DFT results

Task: estimate the DFT-HSE06 result for Sc₃TiN₄ (scandium titanium nitride) in Cmmm.
Answer: density of states within about 0.2 eV of the Fermi level 0.143 states/eV per atom, shear modulus (Hill average) 188.4 GPa, Young's modulus (Hill average) 447.9 GPa, Poisson's ratio (Hill average) 0.189, longitudinal speed of sound in a polycrystal 10.29 km/s and transverse speed of sound in a polycrystal 6.371 km/s